First-principles data

Task: estimate the DFT-PBE result for a two-dimensional (2D) nanosheet of In2SSe (isotropic in-plane strain of -1.5%).
Answer: mean electron effective mass 0.22 m_e

Measurements on unstrained InP (zincblende, F-43m) find an electron mass of 0.077 m_e (300 K).
Task: estimate the TPSS result for ZB indium monophosphide (+1.2% axial strain in the [110] direction).
Answer: mean electron effective mass 0.05 m_e

Task: estimate the DFT-PBE result for AgBeGaS3 [P-1].
Answer: mean electron effective mass 0.24 m_e

Experimentally, BP (zincblende, F-43m) at ambient pressure has an electron mass of 0.67 m_e (300 K).
Q: What does DFT-PBEsol give for wurtzite boron monophosphide (4 GPa)?
A: The mean electron effective mass is 0.34 m_e.

Q: What does DFT (LDA) give for KLaTe2 [R-3m]?
A: The mean electron effective mass is 0.48 m_e.

Task: estimate the DFT (LDA) result for cubic boron monoarsenide (3 GPa).
Answer: mean electron effective mass 0.29 m_e

Task: estimate the DFT (LDA) result for CdZn2S3 [P3m1].
Answer: mean electron effective mass 0.15 m_e

Task: estimate the DFT (LDA) result for c-boron nitride (biaxially strained by -2% in the (001) plane).
Answer: mean electron effective mass 0.38 m_e

Task: estimate the DFT-PBEsol result for LiBiTi2O6 [R3].
Answer: mean electron effective mass 1.58 m_e

Task: estimate the PBEsol+D3(BJ) result for Al2GaNP2 [I-4m2].
Answer: mean electron effective mass 0.12 m_e

Task: estimate the DFT-PBEsol result for GeSi3 [R3m].
Answer: mean electron effective mass 0.26 m_e

Task: estimate the DFT-PBEsol result for Al2GaSb3 [I-4m2].
Answer: mean electron effective mass 0.07 m_e

Task: estimate the DFT-PBEsol result for CdS2Zn [P-4m2] (2 GPa).
Answer: mean electron effective mass 0.15 m_e

Task: estimate the r²SCAN+rVV10 result for Bi2OSr4 [I4mm].
Answer: mean electron effective mass 0.26 m_e

Task: estimate the optB88-vdW result for Ca3N4SrZn2 [Amm2].
Answer: mean electron effective mass 1.28 m_e

Task: estimate the DFT (LDA) result for rock salt strontium monoselenide [Fm-3m].
Answer: mean electron effective mass 0.36 m_e

Task: estimate the DFT-PBE result for zinc-blende BeSe [F-43m] (-0.75% biaxial strain in the (001) plane).
Answer: mean electron effective mass 0.35 m_e

Task: estimate the DFT-r2SCAN result for rock-salt RbH [Fm-3m].
Answer: mean electron effective mass 0.48 m_e

Q: What does DFT-PBEsol give for KLiTe [P4/nmm] (at 2 GPa)?
A: The mean electron effective mass is 0.24 m_e.

Task: estimate the DFT-r2SCAN result for strontium dihydride (SrH2) [Fm-3m].
Answer: mean electron effective mass 0.51 m_e

Q: What does PW91 give for T2-Al2C2Mg [P-3m1] (2 GPa)?
A: The mean electron effective mass is 0.36 m_e.

Task: estimate the r²SCAN+rVV10 result for calcite (calcium carbonate).
Answer: mean electron effective mass 1.85 m_e

Task: estimate the HSE06 with spin-orbit coupling where it matters result for CaIn3P3 [P3m1].
Answer: mean electron effective mass 0.16 m_e

As measured, ZnSe (F-43m) has an electron mass of 0.17 m_e (zincblende, 300 K, density-of-states).
Q: What does DFT-PBEsol give for zinc-blende ZnSe [F-43m]?
A: The mean electron effective mass is 0.09 m_e.

Q: What does r²SCAN+rVV10 give for AgRbTe [P63/mmc]?
A: The mean electron effective mass is 0.12 m_e.

Q: What does DFT-PBEsol give for rhombohedral copper scandium oxide (remark: doubtful)?
A: The mean electron effective mass is 0.65 m_e.

Q: What does DFT-r2SCAN give for CaWO4 [I41/a]?
A: The mean electron effective mass is 3.73 m_e.

Q: What does DFT-r2SCAN give for rock salt strontium monosulfide [Fm-3m] (biaxially strained by -1.5% in the (001) plane) (remark: doubtful)?
A: The mean electron effective mass is 0.41 m_e.

In the lab, GaP (zincblende, F-43m) at ambient pressure shows an electron mass of 0.35 m_e.
Task: estimate the RPBE result for zinc-blende GaP [F-43m] (at 1.5 GPa).
Answer: mean electron effective mass 0.10 m_e

Task: estimate the DFT-PBEsol result for ceria (CeO2) [Fm-3m] (+2% uniaxial strain along [111], other dimensions held) (remark: doubtful).
Answer: mean electron effective mass 3.40 m_e

When ZnO (wurtzite, P63mc) at ambient pressure is measured, the electron mass is 0.24 m_e.
Task: estimate the DFT-r2SCAN result for zincite (zinc monoxide) (2.5 GPa).
Answer: mean electron effective mass 0.19 m_e

Task: estimate the r²SCAN+rVV10 result for Cs2O3Sn2 [R-3m].
Answer: mean electron effective mass 0.43 m_e